DFT results

compound	symmetry	system	theory	result
sodium tantalum sulfide Na3TaS4	P-43m, cubic	-	PET-MAD-S 1.6 (machine-learned potential)	lowest optical phonon at the zone centre (negative if imaginary) 75.76 cm⁻¹; mean lattice thermal conductivity at 300 K 2.392 W/(m K); mean lattice thermal conductivity at 300 K with a single isotope of each element 2.395 W/(m K)
YMgInSn intermetallic	Pmmm, orthorhombic	-	r2SCAN meta-GGA	permittivity at 633 nm (ε1) -11; permittivity at 633 nm (ε2) 22
titanium manganese cobalt silicide TiMn4Co8Si3	Pm-3m, cubic	-	r2SCAN meta-GGA	largest atomic moment 3.21 μB; magnetisation 1.29 T; size of the spin polarisation at Fermi level 100 %; lead of parallel spins over the best other order 97 meV per magnetic atom
TiSn4S9Se	P1, triclinic	neutral Sn(S) (site 9 of 9), 30-atom simulation cell	CAM-B3LYP	computed widest gap near the Fermi level 2.674 eV; computed gap between filled and empty levels 2.674 eV
scandium zinc germanide ScZn2Ge3	I4/mmm, tetragonal	-	r2SCAN meta-GGA	volume 18.6 Å³/atom
copper germanide Cu2Ge	P-62m, hexagonal	-	r2SCAN meta-GGA	reflectance (450 nm) 62 %; reflectance (550 nm) 64 %; reflectance (633 nm) 59 %; reflectance (650 nm) 59 %
C3H3N3O2	P21/c	-	r²SCAN+rVV10	electron mass (along b) 1.7 m_e; electron mass (at 8° from the normal to the bc plane) 3.8 m_e; electron mass (at 8° from c) 15 m_e
DyGa3	Pm-3m	-	r2SCAN meta-GGA	formation energy -0.56 eV/atom
UCo4Sn intermetallic	F-43m, cubic	-	r2SCAN meta-GGA	formation energy -0.01 eV/atom
Ca6MgAl intermetallic	I4/mmm, tetragonal	-	r2SCAN meta-GGA	bulk modulus 23 GPa
Zr4AlSn intermetallic	I422, tetragonal	-	DFT (PBEsol)	resistivity times mean free path, ρλ (in the basal plane) 15.54 10⁻¹⁶ Ω m²; resistivity times mean free path, ρλ (along c) 15.88 10⁻¹⁶ Ω m²; Poisson's ratio (Hill average) 0.258; longitudinal speed of sound in a polycrystal 5.417 km/s; transverse speed of sound in a polycrystal 3.094 km/s; elastic Debye temperature 369.4 K
Sr2SiGeH12	R-3m, rhombohedral	+1.2% biaxial strain parallel to (0001)	GLLB-SC	hole mass (harmonic mean over directions) 0.962 m_e